Simulation summary

Calculations on the 193Ir Mössbauer spectrum of Ca3 Ga7 Ir4 in C2/m with r2SCAN meta-GGA yield a mean IS (vs. metallic Ir) of 0.86 mm/s.
Calculations on Ba1 Bi1 Rh1 Sb1 in P4/nmm with r2SCAN+rVV10 yield a dNN(Rh–Sb) of 2.62 Å, a Bi–Bi nearest-neighbor distance of 3.20 Å and a dNN(Ba–Sb) of 3.58 Å.
Calculations on palmierite-type barium orthovanadate (under uniaxial strain of -1% in the [1-100] direction) with r2SCAN meta-GGA yield a length of lattice vector c of 21.39 Å, a mass per unit volume of 5.176 g/cm3, an avg. NN distance rNN of 1.932 Å, a smallest first-neighbour distance of vanadium of 1.704 Å, a distance from V to its farthest first-shell neighbor of 1.720 Å and a mean lateral strain ε_lat of 0.302 %. Experiment gives unstrained Ba3V2O8 (R-3m) a = 5.78, c = 21.34 Å (single crystal, 298 K). Experiment gives unstrained Ba3V2O8 (Sr3(PO4)2 type, R-3m) a density of 5.2 g/cm³ (single crystal, X-ray density, X-ray diffraction).
With r2SCAN meta-GGA, we obtain for TcMn4Os5 in P4/mmm a shear modulus of 143 GPa and an E of 360 GPa.